Simulation summary

According to r²SCAN, Cu2In2TeS3 (space group C2) has a cell volume of 372.0 Å³ and a number of atoms in the cell of 16.
At the r2SCAN+rVV10 level, Tl3Nd2PmSe6 (thallium neodymium promethium selenide) (space group No. 12) shows a unit cell volume (Z = 2) of 725.3 Å³ and a volume per atom of 30.22 Å³.
At the r²SCAN level, Mo2InGaO6 (molybdenum indium gallium oxide) (space group No. 6) shows a unit cell volume of 129.3 Å³ and a number of formula units Z of 1.
According to r²SCAN, NaAlH4 (sodium aluminum hydride) (space group No. 36) has a cell volume (Z = 4) of 245.0 Å³.
According to r2SCAN+rVV10, Tl2AgI3 (thallium silver iodide) (space group No. 148) has a unit cell volume (hexagonal axes) of 1855 Å³ and a number of formula units Z of 9.
At the GGA-PBEsol level, intermetallic CoRhAl (space group No. 156) shows a conventional cell volume (6 atoms) of 77.71 Å³.
According to r²SCAN, intermetallic Zr3TaFe8 (space group No. 156) has a cell volume V of 175.4 Å³ and a number of atoms in the cell of 12.
At the r2SCAN+rVV10 level, C4H10CuN2O4 (space group No. 12) shows a volume of the unit cell (Z = 4) of 686.3 Å³ and a volume per atom of 8.170 Å³.
According to GGA-PBEsol, AgS2Se2Y5 (space group No. 12) has a unit cell volume (20 atoms) of 444.9 Å³.
At the LDA level, intermetallic Hf2Pd3Ag (space group No. 99) shows a unit cell volume (6 atoms) of 97.75 Å³.
According to PET-OMat-S+D3(BJ) (machine-learned potential), Ba2AlNbO6 (barium aluminum niobium oxide) (space group No. 225) has a unit-cell volume (Z = 4) of 515.9 Å³.
According to LDA, Pb2YTaF12 (lead yttrium tantalum fluoride) (space group No. 21) has a volume of the conventional unit cell (Z = 2) of 439.9 Å³.
According to LDA, Cu2HgSiSe4 (space group I-42m) has a unit-cell volume (Z = 2) of 343.4 Å³ and a volume per atom of 21.46 Å³.
According to r2SCAN+rVV10, NaBi2 (space group Cmmm) has a cell volume of 348.8 Å³ and a number of atoms in the cell of 12.
According to r²SCAN, Ag6BrF7 (space group R3) has a volume of the unit cell (hexagonal axes) of 667.4 Å³ and a number of formula units Z of 3.
According to r²SCAN, FeNi14Ge (iron nickel germanide) (space group No. 38) has a cell volume V (32 atoms) of 344.6 Å³.